crystal, symmetry, case, method, remark, result, measured
melt-quenched amorphous 66.2SiO2·25Al2O3·8.8ZrO2, -, -, r2SCAN+rVV10, a learned potential made the glass, vibrational entropy (300 K) 1.72 k_B per atom; vibrational zero-point energy 96.9 meV per atom, -
ZrCoSi (zirconium cobalt silicide), "P4/nmm, #129", -, PBEsol+DMFT, -, Sommerfeld coefficient γ 7.881 mJ/(mol K²), -
Sr2YMnS5 (strontium yttrium manganese sulfide), "Cmc2_1, #36", -, r²SCAN, -, constant-volume heat capacity at 50 K 65.7 J/(mol K); constant-volume heat capacity at 100 K 137.7 J/(mol K); constant-volume heat capacity at 200 K 193.5 J/(mol K); constant-volume heat capacity at 298 K 208.8 J/(mol K); constant-volume heat capacity at 600 K 220.5 J/(mol K); constant-volume heat capacity at 1000 K 223.2 J/(mol K), -
Zr5C4N, R-3m, -, "PBEsol, harmonic", -, edge ratio ν_high/ν_low of the lowest-frequency vibrational band gap calculated with PBEsol (1 if no gap opens) 1.157; harmonic ZPVE at the GGA-PBEsol level 69.1 meV per atom; vibrational entropy at 298 K (PBEsol) 169 J/(mol K), -
intermetallic Nb2Co7(001), "C2/m, #12", 5.8 Å thick film, PBEsol+DMFT, -, Sommerfeld coefficient γ 114.48 mJ/(mol K²), -
CuZn2GaTe4 (copper zinc gallium telluride), "I-42m, #121", -, r2SCAN+rVV10, -, S_vib(50 K) 51.2 J/(mol K); S_vib(100 K) 130.4 J/(mol K); S_vib(200 K) 246.4 J/(mol K); S_vib(298 K) 320.8 J/(mol K); S_vib(600 K) 457.6 J/(mol K); S_vib(1000 K) 559.2 J/(mol K), -
CuAl2Se4 (copper aluminum selenide), "I-42m, #121", "(101) face, 14.3 Å thick film", PBEsol+DMFT, -, Sommerfeld coefficient γ 13.538 mJ/(mol K²), -
Ba2ZnScB3O9, "P-1, #2", -, r²SCAN, -, constant-volume heat capacity at 50 K 54 J/(mol K); constant-volume heat capacity at 100 K 128 J/(mol K); constant-volume heat capacity at 200 K 216 J/(mol K); constant-volume heat capacity at 298 K 269 J/(mol K); constant-volume heat capacity at 600 K 344 J/(mol K); constant-volume heat capacity at 1000 K 376 J/(mol K), -
Sc2O2S, "P-3m1, #164", -, GGA-PBEsol, -, S(298.15 K) 91.90 J/(mol K), "Sc2O2S (hexagonal, P63/mmc): standard entropy = 90.8 J/(mol K) (298 K)"
Bi2La7SbN2, "I4/mmm, #139", -, r2SCAN+rVV10, -, E above hull 36 meV per atom; cohesive energy 5.17 eV atom⁻¹; N(EF) 0.80 per eV per atom; Sommerfeld parameter γ from the bare DOS at EF 22.6 mJ/(mol K²); density 7.54 g/cm³; energy of formation including the spin-orbit interaction -1.241 eV atom⁻¹, -
Ti2FePdCu2Al2, P-4m2, -, r²SCAN, -, E above hull 11 meV per atom; cohesive energy 4.59 eV atom⁻¹; N(EF) 0.59 per eV per atom; Sommerfeld parameter γ from the bare DOS at EF 11.12 mJ/(mol K²); density 6.65 g/cm³, -
Dy8Rh5C12 (dysprosium rhodium carbide), "C2/m, #12", -, r²SCAN, -, E above hull 0.0 meV per atom; N(EF) 0.20 per eV per atom; Sommerfeld parameter γ from the bare DOS at EF 12.0 mJ/(mol K²); density 8.98 g/cm³, -